DFT results

r²SCAN+U gives SrLaMnTiO6 (P1) a mean-field critical temperature of 49 K, an asymptotic Curie temperature of 10 K, a bandwidth of spin-wave excitations of 11 meV, a highest magnon speed of 4.0 km s⁻¹ and a slowest spin-wave velocity vsw of 0.27 km s⁻¹.
r2SCAN predicts that AlCr6Ge (No. 200) (remark: The state that began with all its spins parallel has lost its moments, and lies 96 meV per spin above this order in r2SCAN, which is far less than parallel spins do in the model. So its spins don't follow the model, and none of these values can be relied on) has a mean-field critical temperature of 1880 K, an asymptotic Curie temperature of -4030 K and a bandwidth of spin-wave excitations of 530 meV.
r²SCAN+U gives CoCsF6 (No. 12) a mean-field critical temperature of 2.5 K and an asymptotic Curie temperature of -2.2 K.
r2SCAN predicts that Ru5TaV4 (No. 123) has a mean-field critical temperature of 184 K and an asymptotic Curie temperature of 180 K.